Calculated properties

Calculations on CsTiCl3 (cesium trichlorotitanate(III)) (C2/m) with r²SCAN+U+rVV10 yield an a-axis hole mass mh,a of 12 m₀ and a hole mass along the b-axis of 37 m₀.
With r2SCAN meta-GGA, we obtain for Co5Pt6Si (P-3m1) (remark: the magnetic order is undecided) a magnetic moment per atom of 0.96 Bohr magnetons per atom.
With r2SCAN meta-GGA, we obtain for Cu3AsS4 (P-43m) an E_form of the lowest-energy stoichiometric antisite pair of 1.33 eV.
With r²SCAN+SOC, we obtain for PbBe7S5Se3 (P3m1) a ΔEf of -0.94 eV/atom.
With r2SCAN meta-GGA, we obtain for Mg3Rh2Al(111) surface (Fd-3m) a work function φ of 3.27 eV.
With r2SCAN meta-GGA, we obtain for fcc terbium metal(110) surface an E_surf of 1.10 J/m2.
With r²SCAN+rVV10 shifted to the HSE06 gap, we obtain for K2(O2)Cl2 (P-3m1) an energy at which direct absorption first reaches 1 per micrometre of 3.80 eV, a calculated blueshift of the absorption onset from the bandgap of 0.13 eV, an energy at which direct absorption first reaches 10 per micrometre of 3.85 eV, a direct absorption coefficient at 589 nm of 0.00 per μm and an ideal solar cell efficiency for a 0.5 μm thick absorber with direct absorption only of 0.3 %.
Calculations on MgAl2Nb6C3 (Cc) with PET-MAD-S 1.6 (machine-learned potential) yield a compression modulus of 157 GPa.